Calculated properties

## Ca$_3$Cd$_2$Cu$_2$As$_4$ (space group No. 164), -1.5% isotropic strain within the (11$\bar{2}$0) plane
HISS results
computed VBM–CBM gap: 1.12 eV

## Mg3Zn12SnS16 (space group I-43m)
DD-r2SCANH with spin-orbit coupling results
computed VBM–CBM gap: 2.34 eV

## Fe2Co2PtNi (space group P4/mmm)
HSE06 results
computed VBM–CBM gap: 0.00 eV

## ZnCr2O7 (space group P21)
HSE06 results
computed VBM–CBM gap: 3.90 eV